Computed values

With DFT-r2SCAN, we obtain for Sc4Pd2CuGa in R-3m a Ga quadrupolar asymmetry parameter η$_Q$ of 0.00, an abs(C$_Q$) for Ga of 2.80 MHz and a max. NQR freq. (Ga) of 1.40 MHz.

Calculations on LiAg$_3$Ru$_2$O$_6$ in C2/m (calculated at 300 K) with DFT-r2SCAN yield a median phonon MFP for thermal transport of 40 nm, a median phonon group velocity (heat-carrying modes) of 2.8 km/s and a median lifetime of heat-carrying phonons of 16 ps.

With DD-RSH-CAM with spin-orbit coupling, we obtain for Be$_2$SeS in Pna2$_1$ a computed DD-RSH-CAM direct–fundamental gap difference E$_g$,dir − E$_g$ of 0.24 eV.

Calculations on LaPt$_4$B in P6/mmm with DFT-r2SCAN yield a per-atom electron population of the occupied La(5d) states of 2.0, an occupied La 5d band center relative to the Fermi level of -3.60 eV, a per-atom electron population of the occupied La(4f) states of 0.2, an occupied La 4f band center relative to the Fermi level of -2.63 eV, a per-atom electron population of the occupied Pt(5d) states of 8.9 and an occupied Pt 5d band center relative to the Fermi level of -3.66 eV.

With DFT-r2SCAN, we obtain for MnFeIr$_4$Ga$_2$ in P4/mmm a L* of 77, a CIELAB a* of -1, a b* value of 1 and a CIELAB chroma of 1.

Calculations on Cs$_2$InPu$_3$O$_{12}$ in R$\bar{3}$m with DFT-r2SCAN yield a m$_h$ (∥ ab) of 5.4 m_0 and an effective mass of holes in the c direction of 27 m_0.

Calculations on Nb$_2$Co$_3$Al$_3$ in P4mm with MACE-MPA-0 (machine-learned potential) yield a second-order elastic constant C$_{44}$ of 100.7 GPa, a Poisson's ratio ν$_H$ in the Hill approximation of 0.294, a polycrystalline longitudinal sound velocity of 6.220 km/s, a shear sound speed (polycrystalline) of 3.360 km/s and a θ$_D$ from the mean sound velocity of 464.8 K.

Calculations on Ti$_3$In in Pm$\bar{3}$m with DFT-r2SCAN yield an average atomic basin volume of titanium from Bader analysis of 15.4 Å³ and an average atomic basin volume of indium from Bader analysis of 28.4 Å³.

Calculations on Be$_3$MgS$_3$Se in P3m1 with B3LYP yield a volume per atom of 17 A^3/atom.

With DFT-r2SCAN, we obtain for MgSn in R$\bar{3}$m a L* of 84, a CIELAB a* of 6, a b* value of -7 and a CIELAB chroma of 9.

Calculations on CaAl$_4$As$_4$S in P6$_3$mc with DFT-r2SCAN yield an enthalpy of formation of -0.9 eV atom⁻¹.

Calculations on a (1 1 0) slab of Ca$_2$Ni$_3$ in Cmce (terminated by half a layer of Ni over CaNi) with DFT-r2SCAN yield an E$_{surf}$ of 1.2 J/m^2.

With DFT-r2SCAN, we obtain for Sc$_2$In$_2$N in R$\bar{3}$m an enthalpy of formation of -1.0 eV atom⁻¹.

Calculations on MgScZrN3 in C2/m with DFT-HSE06 yield a computed minimum direct band gap of 2.24 eV and a computed electronic band gap E$_g$ with SOC included of 1.56 eV.

Calculations on CaIr$_3$Sn$_7$ in R$\bar{3}$c with DFT-r2SCAN yield a nearest-neighbour Ir–Sn distance of 2.72 angstrom and a nearest-neighbour Ca–Ir distance of 3.45 angstrom.

With r2SCAN with HSE06 band edges, we obtain for interstitial Mo in Si$_2$(CN$_2$)N$_2$ in Aea2 (μ$_i$ fixed by the host's decomposition phases) a defect formation enthalpy with the Fermi energy at midgap of 4.49 eV.

With DFT-r2SCAN, we obtain for Mn$_2$Ru$_3$Al in Cmmm a PDOS(E$_F$) of manganese 3d orbitals per eV per atom of Mn of 0.44, a PDOS(E$_F$) of ruthenium 4d orbitals per eV per atom of Ru of 0.78 and a PDOS(E$_F$) of aluminum 3p orbitals per eV per atom of Al of 0.19.

With DFT-r2SCAN, we obtain for the (100) surface of V4Zn5 in I4/mmm an E$_{vac}$ − E$_F$ of 3.6 eV.

With DFT-r2SCAN, we obtain for Ga2GeO4F2 in Pnma (at 300 K) a 50% thermal conductivity accumulation frequency of 63 1/cm and a 90% thermal conductivity accumulation frequency of 135 1/cm.

With r2SCAN+U, we obtain for LiCdMnCl$_6$ in P4$_2$nm a magnetization M of 0.0 μB/atom.

With DFT-HSE06, we obtain for Pb$_2$Hg$_2$SeS$_3$ in P3m1 a computed electronic band gap of 1.3 eV.

Calculations on Cs$_2$GaVBr$_6$ in Fm$\bar{3}$m with r2SCAN+U+rVV10 shifted to the HSE06 gap yield a coefficient of direct absorption for 589 nm light of 0.43 per μm and a limiting efficiency of a 0.5-micrometre-thick solar cell based on the direct absorption spectrum of 10.2 %.

With r2SCAN+rVV10, we obtain for amorphous Se$_{0.55}$Sb$_{0.25}$Ge$_{0.1}$S$_{0.1}$ (remark: a learned potential made the glass; this method failed its lab check; its conductivities tend to be low) a thermal conductivity (Allen-Feldman, 100 K) of 0.138 W/mK, a thermal conductivity (Allen-Feldman, 150 K) of 0.146 W/mK, a thermal conductivity (Allen-Feldman, 200 K) of 0.150 W/mK, a thermal conductivity (Allen-Feldman, 250 K) of 0.152 W/mK, a thermal conductivity (Allen-Feldman, 400 K) of 0.154 W/mK and a thermal conductivity (Allen-Feldman, 500 K) of 0.154 W/mK.

With r2SCAN + SOC, we obtain for electrons in SiP2O7 in P63/m a maximum power factor divided by relaxation time at room temperature of 3.1 ×10¹⁰ W/(m K² s), a maximum power factor divided by relaxation time at 600 K of 8.4 ×10¹⁰ W/(m K² s) and a maximum power factor divided by relaxation time at 900 K of 16 ×10¹⁰ W/(m K² s).

Calculations on Cs$_2$BaI$_2$Cl$_2$ in I4/mmm with r2SCAN+rVV10 yield an electron band mass of 0.38 m_0.

Calculations on a slab model of the (10$\bar{1}$0) surface of SrPt$_2$CuSi$_2$ (thickness ≈ 11 Å, indices referred to the ordered cell, Co substituted for the outermost Pt) with DFT-PBEsol yield a DOS near E$_F$ (about ±0.2 eV) of 0.707 states/eV per atom and a highest spin magnetic moment among all atomic sites of 0.924 Bohr magnetons.

With BEEF-vdW, we obtain for Ca$_2$PtNi$_3$P$_4$ in P$\bar{4}$m2 a DOS near E$_F$ (about ±0.2 eV) of 0.527 states/eV per atom.

With DFT-HSE06, we obtain for Be on B's site in CsTaB2O6 in Pmn21 (remark: further charges may be stable) a (0/−1) acceptor level above the valence band of 1.10 eV and a (0/−1) acceptor level below the conduction band of 3.83 eV.

Calculations on Hf2Pd2Al in P4/mbm with DFT-r2SCAN yield a density of states at the Fermi level with spin-orbit coupling of 0.52 per eV per atom.

With r2SCAN+rVV10, we obtain for Na$_4$PoS in I4$_1$/amd a nearest-neighbour Na–S distance of 2.89 angstrom and a nearest-neighbour Na–Po distance of 3.13 angstrom.

With r2SCAN with the coupling to phonons, we obtain for BaCaAg4 in P6/mmm (spin-orbit: if heavy) an electronic heat capacity coefficient calculated with r2SCAN, after any correction for spin-orbit interaction of 5.29 mJ/(mol K²).

Calculations on V$_2$O$_3$F in Imma (calculated at 300 K) with r2SCAN+U yield a κ$_L$ of 16 W/mK, a κ$_L$ (isotopically pure) of 16 W/mK, a lattice thermal conductivity κ$_L$ for 100 nm grains of 11 W/mK, a thermal diffusivity of the lattice of 5.4 mm²/s, a heat capacity at constant volume (C$_v$) of 2.98 MJ/(m³ K) and a C$_v$-weighted anharmonic phonon linewidth as % of frequency of 1.1.